When RbMnPaN₃ (space group P2₁/m) is calculated with r2SCAN meta-GGA, the effective mass of holes in the b direction is 0.42 mₑ.

When LiMnScCl₆ (space group P-31c) is calculated with r2SCAN+U, the in-plane (ab) hole effective mass is 5.6 mₑ and the hole effective mass along the c axis is 11 mₑ.

When Zn₂Ni₁₁O₁₃ (space group Immm) is calculated with r2SCAN+U, the hole effective mass along the a axis is 1.6 mₑ, the effective mass of holes in the b direction is 3.9 mₑ and the hole effective mass along the c axis is 5.0 mₑ.

We ran r2SCAN meta-GGA on Zn₂InAsO₆ (space group C2/c) and found that its hole eff. mass (6° from [10−1]) is 2.7 mₑ, its effective mass of holes in the b direction is 3.7 mₑ and its mh* (22° from c*) is 5.2 mₑ.